Simulation summary

crystal & symmetry & case & method & remark & result \\
\hline
pseudobrookite Sc$_2$TiO$_5$ & - & element: O & harmonic phonons in HSE06 (as a correction to r2SCAN's) & - & high-to-low edge ratio of the lowest-lying vibrational band gap with the HSE06 hybrid functional (1 for a gapless spectrum) 1; ZPE (HSE06) 72.2 meV/atom; phonon entropy at 298 K calculated with the HSE06 hybrid functional 129.6 J/(mol K); heat capacity at 298 K in the harmonic approximation (HSE06) 148.0 J/(mol K); average O phonon frequency (HSE06) 439 cm-1; O mean force constant ⟨F⟩ from HSE06 215 N/m \\
half-Heusler TiPtGe & - & - & r2SCAN, harmonic, at constant volume & - & harmonic heat capacity C$_V$ at 298 K (r2SCAN) 69.3 J/(mol K) \\
intermetallic NiAu$_8$In$_5$ & Amm2, No. 38 & - & PBEsol+DMFT & - & coefficient of the T-linear term in the electronic heat capacity 13.65 mJ/(mol K²) \\
Cd2AgInS4 & Cm & - & GGA-PBEsol & - & softest optical mode frequency at q = 0 (negative if unstable) 30.39 cm-1; linear CTE α$_{avg}$ (300 K) 2.870 ppm/K; average Grüneisen parameter at room temperature 0.324; Cp (300 K) 185.36 J/(mol K); S(298.15 K) 299.60 J/(mol K) \\
C$_8$H$_8$K$_2$O$_8$Zn & C2/c, No. 15 & - & r2SCAN+rVV10 & - & isochoric heat capacity C$_V$ at T = 50 K 86 J/(mol K); isochoric heat capacity C$_V$ at T = 100 K 170 J/(mol K); isochoric heat capacity C$_V$ at T = 200 K 256 J/(mol K); isochoric heat capacity C$_V$ at T = 298 K 321 J/(mol K); isochoric heat capacity C$_V$ at T = 600 K 464 J/(mol K); isochoric heat capacity C$_V$ at T = 1000 K 556 J/(mol K) \\
titanium chromium indium carbide Ti$_4$Cr$_2$In$_3$C$_3$ & C2/c, No. 15 & - & r²SCAN & - & E above hull 97 meV/atom; atomization energy per atom 5.16 eV atom⁻¹; N(E$_F$) 0.40 per eV per atom; bare Sommerfeld coefficient 11.3 mJ/(mol K²); ρ 6.50 g/cm^3 \\
AgAuCl4 & C2/c & - & r2SCAN+rVV10 & - & isochoric heat capacity C$_V$ at T = 50 K 61.8 J/(mol K); isochoric heat capacity C$_V$ at T = 100 K 100.2 J/(mol K); isochoric heat capacity C$_V$ at T = 200 K 130.8 J/(mol K); isochoric heat capacity C$_V$ at T = 298 K 140.4 J/(mol K); isochoric heat capacity C$_V$ at T = 600 K 147.0 J/(mol K); isochoric heat capacity C$_V$ at T = 1000 K 148.8 J/(mol K) \\
amorphous Al36Ge30Zr19La15 oxide & - & - & r2SCAN+rVV10 & a learned potential made the glass & vibrational entropy at 300 K 2.14 k_B per atom; zero-point energy 76.9 meV/atom \\